{"formula": "MgIn3Bi", "sg": "P-1, #2", "xc": "r²SCAN+rVV10", "unsigned quadrupole coupling constant (QCC) of Bi [MHz]": 321, "highest pure quadrupole resonance frequency of bismuth [MHz]": 53.4}
{"formula": "ZrTaNi2", "sg": "Amm2", "xc": "r2SCAN", "unsigned quadrupole coupling constant (QCC) of Ta [MHz]": 439, "highest pure quadrupole resonance frequency of tantalum [MHz]": 85.5}
{"formula": "Ba3ZnIn2", "sg": "Cmmm", "xc": "r2SCAN", "unsigned quadrupole coupling constant (QCC) of In [MHz]": 25.7, "highest pure quadrupole resonance frequency of indium [MHz]": 3.96}
{"formula": "MgAlVS4", "sg": "Imma", "xc": "r2SCAN", "unsigned quadrupole coupling constant (QCC) of Al [MHz]": 2.65, "highest pure quadrupole resonance frequency of aluminum [MHz]": 0.763, "electric field gradient Vzz at V [×10²¹ V/m²]": -8.77, "EFG asymmetry parameter η at the V site": 0.27, "unsigned quadrupole coupling constant (QCC) of V [MHz]": 11.0, "highest pure quadrupole resonance frequency of vanadium [MHz]": 2.35}
{"formula": "Ac2ONF", "sg": "P3m1, #156", "xc": "r2SCAN", "unsigned quadrupole coupling constant (QCC) of N [MHz]": 0.229, "highest pure quadrupole resonance frequency of nitrogen [MHz]": 0.171, "electric field gradient Vzz at F [×10²¹ V/m²]": -0.56, "EFG asymmetry parameter η at the F site": 0.00}
{"formula": "Ta2Ni9Ge", "sg": "P4/mmm, #123", "xc": "r2SCAN", "unsigned quadrupole coupling constant (QCC) of Ge [MHz]": 1.77, "highest pure quadrupole resonance frequency of germanium [MHz]": 0.295}
{"formula": "SrNiSnAs", "sg": "Cmcm, #63", "xc": "r2SCAN", "unsigned quadrupole coupling constant (QCC) of Ni [MHz]": 5.03, "highest pure quadrupole resonance frequency of nickel [MHz]": 2.59, "electric field gradient Vzz at Sn [×10²¹ V/m²]": -14.2, "EFG asymmetry parameter η at the Sn site": 0.17, "electric field gradient Vzz at As [×10²¹ V/m²]": 22.6, "EFG asymmetry parameter η at the As site": 0.58}
{"formula": "Sr3MgIn", "sg": "Cmcm", "xc": "r2SCAN", "unsigned quadrupole coupling constant (QCC) of In [MHz]": 43.1, "highest pure quadrupole resonance frequency of indium [MHz]": 7.16}
{"formula": "CsRuOsO6", "sg": "Imma, #74", "xc": "r2SCAN", "unsigned quadrupole coupling constant (QCC) of Ru [MHz]": 50.8, "highest pure quadrupole resonance frequency of ruthenium [MHz]": 15.0}
{"formula": "Pd2GaSb", "sg": "P21/c", "xc": "r2SCAN", "unsigned quadrupole coupling constant (QCC) of Sb [MHz]": 126, "highest pure quadrupole resonance frequency of antimony [MHz]": 36.2}
{"formula": "CsTl2LaF6", "sg": "R3, #146", "xc": "r2SCAN", "unsigned quadrupole coupling constant (QCC) of La [MHz]": 22.6, "highest pure quadrupole resonance frequency of lanthanum [MHz]": 4.85}
{"formula": "BaAg2BS4", "sg": "I-42m, #121", "xc": "r2SCAN", "unsigned quadrupole coupling constant (QCC) of S [MHz]": 19.8, "highest pure quadrupole resonance frequency of sulfur [MHz]": 9.91}
{"formula": "Hg2OI", "sg": "C2/c", "xc": "r²SCAN+rVV10", "unsigned quadrupole coupling constant (QCC) of I [MHz]": 240, "highest pure quadrupole resonance frequency of iodine [MHz]": 67.9}
{"formula": "LaCuZnGe2", "sg": "I-4m2, #119", "xc": "r2SCAN", "unsigned quadrupole coupling constant (QCC) of Cu [MHz]": 8.84, "highest pure quadrupole resonance frequency of copper [MHz]": 4.42, "electric field gradient Vzz at Zn [×10²¹ V/m²]": -2.46, "EFG asymmetry parameter η at the Zn site": 0.00, "unsigned quadrupole coupling constant (QCC) of Zn [MHz]": 7.24, "highest pure quadrupole resonance frequency of zinc [MHz]": 2.17}
{"formula": "Ca6In2NSe", "sg": "Fm-3m, #225", "xc": "r²SCAN+rVV10", "unsigned quadrupole coupling constant (QCC) of In [MHz]": 1.55, "highest pure quadrupole resonance frequency of indium [MHz]": 0.259, "electric field gradient Vzz at N [×10²¹ V/m²]": -0.119, "EFG asymmetry parameter η at the N site": 0.00, "unsigned quadrupole coupling constant (QCC) of N [MHz]": 0.059, "highest pure quadrupole resonance frequency of nitrogen [MHz]": 0.044}
{"formula": "Y5Sc4Ga4", "sg": "I4/m, #87", "xc": "r2SCAN", "unsigned quadrupole coupling constant (QCC) of Ga [MHz]": 11.7, "highest pure quadrupole resonance frequency of gallium [MHz]": 6.26}
{"formula": "Mg14ZnCrO16", "sg": "Pmmm, #47", "xc": "r²SCAN+U", "unsigned quadrupole coupling constant (QCC) of Cr [MHz]": 30.3, "highest pure quadrupole resonance frequency of chromium [MHz]": 17.3}
{"formula": "K2NaErBr6", "sg": "P21/c, #14", "xc": "r²SCAN+rVV10", "unsigned quadrupole coupling constant (QCC) of Na [MHz]": 0.422, "highest pure quadrupole resonance frequency of sodium [MHz]": 0.232}
{"formula": "KAg2NbSe4", "sg": "Ama2, #40", "xc": "r²SCAN+rVV10", "unsigned quadrupole coupling constant (QCC) of Nb [MHz]": 13.2, "highest pure quadrupole resonance frequency of niobium [MHz]": 2.20}
{"formula": "Ba2Mg4GeSi3", "sg": "P-4m2, #115", "xc": "r2SCAN", "unsigned quadrupole coupling constant (QCC) of Ge [MHz]": 93.3, "highest pure quadrupole resonance frequency of germanium [MHz]": 15.6}
{"formula": "trigonal strontium digermanide", "xc": "r2SCAN", "unsigned quadrupole coupling constant (QCC) of Ge [MHz]": 32.3, "highest pure quadrupole resonance frequency of germanium [MHz]": 5.38}
{"formula": "Pt3In2Sb", "sg": "Cmcm, #63", "xc": "r2SCAN", "unsigned quadrupole coupling constant (QCC) of Sb [MHz]": 42.5, "highest pure quadrupole resonance frequency of antimony [MHz]": 12.7}
{"formula": "CsNiScS3", "sg": "P21/m, #11", "xc": "r²SCAN+rVV10", "unsigned quadrupole coupling constant (QCC) of Ni [MHz]": 9.21, "highest pure quadrupole resonance frequency of nickel [MHz]": 4.98, "electric field gradient Vzz at Sc [×10²¹ V/m²]": 1.17, "EFG asymmetry parameter η at the Sc site": 0.31, "unsigned quadrupole coupling constant (QCC) of Sc [MHz]": 6.23, "highest pure quadrupole resonance frequency of scandium [MHz]": 1.32}
{"formula": "Tl3Mn2VF9", "sg": "P-3m1", "xc": "r²SCAN+U", "unsigned quadrupole coupling constant (QCC) of V [MHz]": 0.042, "highest pure quadrupole resonance frequency of vanadium [MHz]": 0.009}